First-principles data

With a learned potential, harmonic, at constant volume, on a structure that the potential relaxed and DFT didn't, we obtain for NaRb₂P (space group P6₃/mmc, hexagonal) a harmonic heat capacity at 298 K by a learned potential of 97.2 J/(mol K).
With PBEsol, quasi-harmonic to first order, at constant pressure, with the electrons' part, if any, we obtain for Ga₄Ni₄Nb (space group P6₃/mmc, hexagonal) a heat capacity at constant pressure at 300 K by PBEsol of 216.9 J/(mol K).
With PET-OMAD, quasi-harmonic to first order, at constant pressure (on a structure that the potential relaxed and DFT didn't), we obtain for Zn₃Ag (space group P6₃/mmc, hexagonal) a heat capacity at constant pressure at 300 K by a learned potential of 96.8 J/(mol K).
Calculations on Ca3Au3PbAs2 (space group P-62m) with PBEsol, quasi-harmonic to first order, at constant pressure yield a heat capacity at constant pressure at 300 K by PBEsol of 225.9 J/(mol K).